Computed values

Gd5Si3O12N (P63/m), (0001) surface by r²SCAN (remark: may be polar) => surface formation energy 1.61 J/m2